{"compound": "orthorhombic ZrTa₂B₄", "space_group": "Immm, no. 71", "method": "DFT (r2SCAN)", "interband ε2 (0.5 eV)": 51, "interband ε2 (0.75 eV)": 39, "interband ε2 (1 eV)": 37, "interband ε2 (1.25 eV)": 34, "interband ε2 (1.5 eV)": 26, "interband ε2 (2 eV)": 21}
{"compound": "tetragonal LaNiIrGa₂", "space_group": "I4̄m2, no. 119", "method": "DFT (r2SCAN)", "interband ε2 (3 eV)": 9.9, "interband ε2 (5 eV)": 7.1}
{"compound": "Co3Pd", "space_group": "P63/mmc", "method": "DFT (r2SCAN)", "interband ε2 (0.5 eV)": 52, "interband ε2 (0.75 eV)": 35, "interband ε2 (1 eV)": 32, "interband ε2 (1.25 eV)": 42, "interband ε2 (1.5 eV)": 37, "interband ε2 (2 eV)": 34}
{"compound": "orthorhombic Sr₆Ag₅Au", "space_group": "Cmmm, no. 65", "method": "DFT (r2SCAN)", "interband ε2 (0.5 eV)": 6.4, "interband ε2 (0.75 eV)": 2.4, "interband ε2 (1 eV)": 2.5, "interband ε2 (1.25 eV)": 2.7, "interband ε2 (1.5 eV)": 3.7, "interband ε2 (2 eV)": 7.4}